tetragonal GaMnFe2 (P4/nmm, no. 129)
functional: DFT-r2SCAN
volume of the conventional unit cell (8 atoms): 106.7 Å³
volume per atom: 13.34 Å³

rhombohedral AlPdMo3Ti3 (R3, no. 146)
functional: PET-MAD-S 1.6 (machine-learned potential)
volume of the conventional unit cell (hexagonal axes, Z = 3): 371.3 Å³

trigonal AlSbTe3 (P-3m1, no. 164)
functional: rev-vdW-DF2
volume of the conventional unit cell (10 atoms): 331.8 Å³

tetragonal Zn4PtPd3 (I4/mmm, no. 139)
functional: DFT-r2SCAN
volume of the conventional unit cell (16 atoms): 223.7 Å³

orthorhombic RbCs3OBr2 (Immm, no. 71)
functional: MACE-MPA-0 (machine-learned potential)
volume of the conventional unit cell: 593.6 Å³
number of atoms in the cell: 14

tetragonal ThTl2Cl6 (I4/mmm, no. 139)
functional: r2SCAN+rVV10
volume of the conventional unit cell: 1222 Å³
number of formula units Z: 4

BaMn3O4 (Cmmm)
functional: PET-OMat-S (machine-learned potential)
volume of the conventional unit cell (Z = 2): 276.0 Å³

Mg3Pt3Ge (R-3m)
functional: DFT-PBEsol
volume of the conventional unit cell (hexagonal axes): 357.0 Å³
number of formula units Z: 3
volume per atom: 17.00 Å³

InAlSb2 (P3m1)
functional: rSCAN
volume of the conventional unit cell (4 atoms): 129.1 Å³
volume per atom: 32.27 Å³

RbAlSi (P63/mmc)
functional: DFT-r2SCAN
volume of the conventional unit cell (Z = 2): 182.3 Å³

spinel Cr2MnS4
functional: DFT (LDA)
volume of the conventional unit cell (56 atoms): 910.0 Å³

trigonal WVRbBr6 (P3, no. 143)
functional: r2SCAN+U+rVV10
volume of the conventional unit cell (9 atoms): 298.3 Å³

Ag2CdSiS4 (Pc)
functional: r2SCAN+rVV10
volume of the conventional unit cell: 351.2 Å³
number of formula units Z: 2

hexagonal Fe2Y (P63/mmc, no. 194)
functional: DFT-PBEsol
volume of the conventional unit cell (12 atoms): 182.2 Å³

Hf3TiO8 (Amm2)
functional: SevenNet-l3i5 (machine-learned potential)
volume of the conventional unit cell: 263.9 Å³
number of atoms in the cell: 24

tetragonal UB4 (P4/mbm, no. 127)
functional: HSEsol
volume of the conventional unit cell (20 atoms): 197.0 Å³

orthorhombic Ni3Nb (Pmmn, no. 59)
functional: vdW-DF-cx
volume of the conventional unit cell (Z = 2): 96.00 Å³
volume per atom: 12.00 Å³

orthorhombic NiFe3 (Cmmm, no. 65)
functional: DFT-PBEsol
volume of the conventional unit cell (8 atoms): 86.94 Å³

monoclinic HfSc2Rb2Te6 (C2/m, no. 12)
functional: r2SCAN+rVV10
volume of the conventional unit cell: 781.0 Å³
number of formula units Z: 2
volume per atom: 35.50 Å³

monoclinic Mg2GeO2Se2 (Cm, no. 8)
functional: PET-OMAD-S (machine-learned potential)
volume of the conventional unit cell (28 atoms): 559.7 Å³

GaAlAs2 (Pmn21)
functional: revTPSS
volume of the conventional unit cell: 183.2 Å³
number of formula units Z: 2
volume per atom: 22.90 Å³

trigonal TiNb2GeC4 (P3m1, no. 156)
functional: HSEsol+SOC
volume of the conventional unit cell: 103.7 Å³
number of formula units Z: 1

monoclinic GeSiCSn (C2, no. 5)
functional: DFT-PBEsol
remark: doubtful: it relaxed to a cell whose proportions differ from the given one's by over 8%
volume of the conventional unit cell: 284.4 Å³
number of formula units Z: 4
volume per atom: 17.78 Å³

monoclinic WHfSe4 (Pc, no. 7)
functional: DFT-PBE
volume of the conventional unit cell (12 atoms): 269.9 Å³